Computed values

| compound | symmetry | case | method | result |
|---|---|---|---|---|
| NiCuF6 | R-3 | - | vdW-DF-cx | DOS near E_F (about ±0.2 eV) 1.042 states/eV per atom; maximum site-projected spin moment 0.000 μB |
| La3Zn2Ga | P4/mmm | +1.5% biaxial strain in the (100) plane, other dimensions held | r2SCAN+SOC | DOS near E_F (about ±0.2 eV) 1.056 states/eV per atom; elastic strain energy 4.017 meV atom⁻¹; mean in-plane normal stress in the tension-positive convention 1.575 GPa |